DFT results

HfNbO4 in I-4m2 was studied in r2SCAN, where its density of states within about 0.2 eV of the Fermi level equals 0.841 states/eV per atom.
ScZrRuCo in F-43m was studied in HSE06, where its density of states within about 0.2 eV of the Fermi level equals 0.256 states/eV per atom and its mean Fermi velocity equals 3.921 10⁵ m/s.